r2SCAN meta-GGA predicts that LaYCu10 (Pmmm) has a theoretical bandgap energy of 0.00 eV.
r2SCAN+rVV10 gives Ba6PdSb2 (P-62m) a bulk modulus of 24.3 GPa.
r2SCAN meta-GGA gives BiCdNpO6 (P-31c) an energy above the ground-state hull of 103 meV/atom, a cohesive energy per atom of 4.68 eV per atom, a theoretical density of 8.12 g/cm^3 and a formation energy per atom including spin-orbit coupling of -1.909 eV per atom.
r2SCAN+rVV10 gives HfZrNbTe6 (P3m1) an electronic DOS in a window of about ±0.2 eV centered on the Fermi energy of 0.426 states/eV per atom.